a (001)-oriented VPtB surface (Cmcm, orthorhombic) (5.8-Å-thick slab) was studied in HSE06 hybrid DFT, where its E_vac − E_F equals 4.32 eV.
Pb2Rh2O7 pyrochlore was studied in r2SCAN meta-GGA, where its net spin moment equals 0.00 Bohr magnetons per atom.
Within HSE06 hybrid DFT, ScAuSnS3 (Cmcm) is found to have a calculated band gap E_g of 1.03 eV.
Within r2SCAN+rVV10, C14H10ClN3S (P-1, triclinic) is found to have a C45 of -0.4 GPa, a C46 of -0.9 GPa and a C56 of 2.0 GPa.
Sc4Mo2Sn3C3 (C2/c, monoclinic) was studied in HSE06 hybrid DFT, where its calculated band gap E_g equals 0.00 eV.
La2CoGaSb (P4/mmm, tetragonal) was studied in MACE-MPA-0 (machine-learned potential), where its lowest optical-branch frequency at the BZ center (negative for an imaginary mode) equals 36.73 cm-1.
Within r2SCAN+U, Sr4CoRe2O12 (R-3m, rhombohedral) is found to have an energy separation to the next valence band of the same spin of 0.07 eV.
Within r2SCAN meta-GGA, La2In8Ga (P4/mmm, tetragonal) is found to have a plasma energy of 4.80 eV, a Fermi-surface rms average of v_F of 7.46 ×10⁵ m/s, a bulk resistivity × electron mean free path of 17.5 ×10⁻¹⁶ Ω m², a minimum plasma frequency of 4.58 eV, a highest plasma frequency ω_p in any direction of 4.91 eV and a resistivity × MFP along the best axis of 17.3 ×10⁻¹⁶ Ω m².